Calculated properties

Q: What does rev-vdW-DF2 give for an ultrathin sheet of 2H graphite (C) (2 layers thick)?
A: The energy of cleavage is 0.4 J/m2.

Task: estimate the MACE-MPA-0+D3(BJ) (machine-learned potential) result for a sheet of Sb2SSeTe (R3m) (1 layer).
Answer: energy of cleavage 0.4 J/m2

Task: estimate the MACE-MPA-0+D3(BJ) (machine-learned potential) result for an ultrathin sheet of YLaGeI2 (R3m) (2 layers thick).
Answer: energy of cleavage 0.3 J/m2

Task: estimate the PBE+D3(BJ) result for a sheet of HfSnS2Se2 (Pm) (1 layer).
Answer: energy of cleavage 0.4 J/m2

Task: estimate the PBE+D3(BJ) result for a sheet of TiS2 (P-3m1) (4 layers).
Answer: energy of cleavage 0.6 J/m2

Q: What does PBE+D3(BJ) give for an ultrathin sheet of BiAsN2F2 (C2/c) (2 layers thick)?
A: The energy of cleavage is 0.3 J/m2.

Q: What does PET-OMAD-S+D3(BJ) (machine-learned potential) give for an ultrathin sheet of 6H-CdI2 (P3m1) (2 layers thick)?
A: The energy of cleavage is 0.4 J/m2.

Q: What does LDA give for an ultrathin sheet of ordered Sn0.5Ge0.5Se (P21/m) (2 layers thick)?
A: The energy of cleavage is 0.4 J/m2.

Q: What does r2SCAN+D3(BJ) give for an ultrathin sheet of portlandite CaH2O2 (2 layers thick)?
A: The energy of cleavage is 0.5 J/m2.

Task: estimate the PBE+D3(BJ) result for a sheet of 3R-MoS2 (R3m) (5 layers).
Answer: energy of cleavage 0.6 J/m2

Q: What does LDA give for a sheet of ZrSnS2Se2 (P2/m) (2 layers)?
A: The energy of cleavage is 0.2 J/m2.

Task: estimate the r2SCAN+D3(BJ) result for an ultrathin sheet of ordered InTe0.5Se0.5 (C2/m) (number of layers: 1).
Answer: energy of cleavage 0.3 J/m2

Task: estimate the rVV10 result for an ultrathin sheet of 1T-PtSe2 (P-3m1) (3 layers thick).
Answer: energy of cleavage 0.6 J/m2

Task: estimate the PBE+D3(BJ) result for an ultrathin sheet of Ga3InSe2S2 (Pm) (2 layers thick).
Answer: energy of cleavage 0.3 J/m2

Q: What does LDA give for an ultrathin sheet of GaInSSe (R3m) (3 layers thick)?
A: The energy of cleavage is 0.1 J/m2.

Task: estimate the PBE+D3(BJ) result for a sheet of Ga2SeS (Cm) (2 layers).
Answer: energy of cleavage 0.3 J/m2

Task: estimate the PBE+D3(BJ) result for an ultrathin sheet of tetradymite-type Sb2SeTe2 (3 layers thick).
Answer: energy of cleavage 0.5 J/m2

Task: estimate the rev-vdW-DF2 result for a sheet of alpha-SnSe (Pnma) (4 layers) (remark: doubtful).
Answer: energy of cleavage 0.5 J/m2

Task: estimate the SevenNet-l3i5+D3(BJ) (machine-learned potential) result for an ultrathin sheet of Sb2Se2Te (R3m) (2 layers thick).
Answer: energy of cleavage 0.5 J/m2

Task: estimate the PBE+D3(BJ) result for an ultrathin sheet of InTe (P63/mmc) (number of layers: 1).
Answer: energy of cleavage 0.3 J/m2

Q: What does PBE+D3(BJ) give for a sheet of HfSeTe (P3m1) (2 layers)?
A: The energy of cleavage is 0.5 J/m2.

Q: What does rVV10 give for an ultrathin sheet of H4FeMnO4 (P2/m) (number of layers: 1) (remark: not the ground state)?
A: The energy of cleavage is 0.6 J/m2.

Q: What does vdW-DF-C09 give for an ultrathin sheet of tetragonal PbO (4 layers thick)?
A: The energy of cleavage is 0.4 J/m2.

Q: What does r2SCAN+D3(BJ) give for an ultrathin sheet of GaSe (C2/m) (2 layers thick)?
A: The energy of cleavage is 0.3 J/m2.